[PBEsol] W2C (ditungsten carbide) in Pnnm, #58: unit-cell volume (6 atoms) = 73.74 Å³, volume per atom = 12.29 Å³